DFT results

At the r²SCAN+rVV10 level, Rb4K3LiBr8 (R-3m) shows a quadrupole coupling size (Li) of 0.0095 MHz and a highest NQR line (Li) of 0.0048 MHz.